Crystal & Symmetry & Method & Result & measured \\
\hline
Cs$_3$WF$_8$ & I$\bar{4}$2m & HSE06 & maximum magnitude of the atomic-sphere moment μ(W) 0.51 Bohr magnetons & - \\
LiMgCrF$_6$ & P$\bar{3}$1c & HSE06 & maximum magnitude of the atomic-sphere moment μ(Cr) 2.43 Bohr magnetons & - \\
NpO2(IO3)2 & P21/c & HSE06 & maximum magnitude of the atomic-sphere moment μ(Np) 0.80 Bohr magnetons & - \\
NiGeF$_4$ & Pmn2$_1$ & HSE06 & maximum magnitude of the atomic-sphere moment μ(Ni) 1.72 Bohr magnetons & - \\
tetragonal spinel Mn$_3$O$_4$ & - & HSE06 & maximum magnitude of the atomic-sphere moment μ(Mn) 4.05 Bohr magnetons & ordered moment = 3.78 μB (hausmannite, for Mn, 29 K, tetrahedral A site) \\
TlCuPO$_4$ & C2/c & HSE06 & maximum magnitude of the atomic-sphere moment μ(Cu) 0.75 Bohr magnetons & - \\
Cu$_2$MnF$_8$ & I$\bar{4}$2m & HSE06 & maximum magnitude of the atomic-sphere moment μ(Mn) 3.69 Bohr magnetons; maximum magnitude of the atomic-sphere moment μ(Cu) 1.16 Bohr magnetons & - \\
Cd$_2$CoF$_6$ & P4$_2$/mnm & HSE06 & maximum magnitude of the atomic-sphere moment μ(Co) 2.66 Bohr magnetons & - \\
MnGeF$_6$ & Fm$\bar{3}$m & HSE06 & maximum magnitude of the atomic-sphere moment μ(Mn) 4.29 Bohr magnetons & - \\
PtRhF$_6$ & C2 & HSE06 & maximum magnitude of the atomic-sphere moment μ(Pt) 0.55 Bohr magnetons & - \\
SrCoPaO$_5$ & C2/c & HSE06 & maximum magnitude of the atomic-sphere moment μ(Co) 2.93 Bohr magnetons; maximum magnitude of the atomic-sphere moment μ(O) 0.17 Bohr magnetons & - \\
gadolinite-(Y) (Y$_2$Be$_2$FeSi$_2$O$_{10}$) & - & HSE06 & maximum magnitude of the atomic-sphere moment μ(Fe) 3.41 Bohr magnetons & - \\